At the DFT (r2SCAN) level, Ti4Co2AgIn4 (P2/m, No. 10) (remark: metallic, and in good metals electrons carry most of the heat) shows a bulk over shear modulus of 1.90, a longitudinal sound speed of 4.89 km/s, a transverse sound speed of 2.72 km/s, a mean sound speed of 3.03 km/s, a Debye temperature of 347 K and a minimum lattice thermal conductivity of 0.85 W/(m K).
According to DFT (r2SCAN), TiTaNi14 (P4/mmm, No. 123) has a net spin moment (with spin-orbit coupling) of 5.45 μB per formula unit.